DFT results

Task: estimate the r2SCAN+U result for Mn3Si3O10 (space group C2/c).
Answer: single-crystal elastic constant C44 58.9 GPa, single-crystal elastic constant C55 62.6 GPa, single-crystal elastic constant C66 58.8 GPa, single-crystal elastic constant C15 -52.3 GPa, single-crystal elastic constant C25 -11.2 GPa and single-crystal elastic constant C35 -43.1 GPa